DFT results

Calculations on AcCoSbO₆ in #5 with hybrid DFT (HSE06) yield a size of the largest magnetic moment inside any cobalt atomic sphere of 0.97 Bohr magnetons.